r²SCAN+rVV10 predicts that Pb2ZnWO6 in R3 has a cell volume (hexagonal axes, 30 atoms) of 383.4 Å³.
DFT-PBEsol gives rubidium scandium indium bromide (Rb2ScInBr6) in R-3 a volume of the unit cell (hexagonal axes) of 1062 Å³ and a number of atoms in the cell of 30.